[r²SCAN] SrCaCo4Ga4 in F222: E_form = -0.15 eV/atom